ordered In₀.₅Ga₀.₅Sb (space group P3m1, No. 156) / PET-OMAD-S (machine-learned potential) / volume of the conventional unit cell: 126.2 Å³ / number of atoms in the cell: 4